DFT results

Compound & Symmetry & Functional & Harmonic heat capacity at 298 K by a learned potential [J/(mol K)] \\
\hline
Ba1 K2 O8 S2 & R-3m & a learned potential, harmonic, at constant volume, on a structure that the potential relaxed and DFT didn't & 224 \\
Ba1 Hf2 O6 Sr1 & Cmcm & a learned potential, harmonic, at constant volume, on a structure that the potential relaxed and DFT didn't & 205 \\